Calculations on rhombohedral Lu₄Sn₃PbO₁₄ (R3̄m) with MACE-MPA-0 (machine-learned potential) yield a volume of the conventional unit cell (hexagonal axes, 66 atoms) of 842.6 Å³.
Calculations on cubic PtInSn (F4̄3m) with r²SCAN yield a unit-cell volume of 265.7 Å³ and a number of formula units Z of 4.
Calculations on diopside (CaMgSi2O6) (C2/c) with GGA-PBE yield a unit cell volume of 456.4 Å³ and a number of atoms in the cell of 40.
With GGA-PBE, we obtain for monoclinic TiTa₇ (P2/m) a volume of the unit cell of 145.3 Å³ and a number of atoms in the cell of 8.
Calculations on orthorhombic LiMn₃O₄ (Cmmm) with r²SCAN yield a unit-cell volume (16 atoms) of 159.2 Å³.
With r²SCAN, we obtain for cubic Fe₄Co₄BeAl₃Si₄ (P4̄3m) a cell volume V (Z = 1) of 165.0 Å³.
Calculations on orthorhombic Rb₃Np₂S₇ (Cmmm) with r²SCAN+rVV10 yield a conventional cell volume (24 atoms) of 670.8 Å³ and a volume per atom of 27.95 Å³.
Calculations on SrSiP (R3) with GGA-PBEsol yield a unit cell volume (hexagonal axes) of 820.1 Å³ and a number of atoms in the cell of 36.
Calculations on orthorhombic bismuth niobate (Cmc2₁) with MACE-MPA-0+D3(BJ) (machine-learned potential) yield a volume of the conventional unit cell (24 atoms) of 334.8 Å³.
With r²SCAN, we obtain for rhombohedral HgPbSTe (R3m) a volume of the conventional unit cell (hexagonal axes, Z = 3) of 345.7 Å³.
Calculations on tetragonal Sr₂B₂SiO₇ (P4̄2₁m) with SevenNet-0 (machine-learned potential) yield a unit-cell volume of 275.7 Å³, a number of formula units Z of 2 and a volume per atom of 11.49 Å³.
Calculations on rhombohedral CuSiAsTe (R3m) with GGA-PBEsol yield a unit cell volume (hexagonal axes) of 277.0 Å³ and a number of atoms in the cell of 12.
With GGA-PBE, we obtain for rock-salt cadmium oxide a volume of the unit cell of 109.4 Å³, a number of formula units Z of 4 and a volume per atom of 13.68 Å³.
With r²SCAN, we obtain for triclinic SrCuAsF₇ (P1̄) a unit cell volume (Z = 2) of 289.2 Å³ and a volume per atom of 14.46 Å³.
Calculations on rhombohedral MoAg (R3̄m) with r²SCAN yield a unit cell volume (hexagonal axes, 6 atoms) of 97.71 Å³ and a volume per atom of 16.29 Å³.
With r²SCAN+rVV10, we obtain for triclinic CaMg₈Zn₃Te₁₂ (P1) a unit cell volume of 786.5 Å³, a number of atoms in the cell of 24 and a volume per atom of 32.77 Å³.
With r²SCAN, we obtain for triclinic NaSi₂BO₆ (P1̄) a volume of the conventional unit cell (20 atoms) of 173.6 Å³.
With GGA-PBEsol, we obtain for SrBaNb2O6 (P4/mmm) a conventional cell volume of 135.0 Å³, a number of atoms in the cell of 10 and a volume per atom of 13.50 Å³.
Calculations on tetragonal Y₂HfN₃ (I4/mmm) with HISS yield a volume of the unit cell (Z = 2) of 159.6 Å³.
With TPSS, we obtain for Pd (Fm-3m) a unit-cell volume of 59.54 Å³ and a number of atoms in the cell of 4.
With r²SCAN, we obtain for MoO2Br2 (Cm) a conventional cell volume of 284.7 Å³, a number of formula units Z of 2 and a volume per atom of 28.47 Å³.
Calculations on KAs4O6I (P6/mmm) with GGA-PBEsol yield a unit-cell volume of 222.0 Å³ and a number of atoms in the cell of 12.
With HSE06+D3(BJ), we obtain for tetragonal hafnium nitride iodide (P4/nmm) a cell volume (Z = 2) of 123.9 Å³ and a volume per atom of 20.65 Å³.
Calculations on Cu2CdSiSe4 (Pmn21) with SevenNet-l3i5 (machine-learned potential) yield a volume of the conventional unit cell of 370.1 Å³, a number of formula units Z of 2 and a volume per atom of 23.13 Å³.
With PET-OMat-S (machine-learned potential), we obtain for Ru2PtNi (P3m1) a cell volume of 54.58 Å³ and a number of atoms in the cell of 4.
With r²SCAN+D3(BJ), we obtain for monoclinic TiSn₃Se₈ (P2/m) a conventional cell volume of 303.3 Å³ and a number of formula units Z of 1.
Calculations on cubic MgCd₃Te₄ (P4̄3m) with HISS yield a unit cell volume of 275.6 Å³ and a number of formula units Z of 1.
Calculations on orthorhombic TiVMn₂B₂ (Fmm2) with SevenNet-l3i5 (machine-learned potential) yield a unit cell volume of 237.8 Å³, a number of atoms in the cell of 24 and a volume per atom of 9.909 Å³.
Calculations on trigonal ordered W₀.₅Mo₀.₅Se₂ (P3̄m1) with rev-vdW-DF2 yield a volume of the conventional unit cell (12 atoms) of 246.7 Å³.
With r²SCAN+rVV10, we obtain for monoclinic sodium tetrahydroxyborate (C2) a volume of the unit cell (20 atoms) of 152.0 Å³.
Calculations on monoclinic Ag₁₀P₂S₈I₃Cl (Cm) with r²SCAN yield a unit cell volume of 1121 Å³ and a number of formula units Z of 2.
Calculations on monoclinic Y₂Zr₂N₃ (C2/m) with r²SCAN yield a unit cell volume (Z = 2) of 216.8 Å³.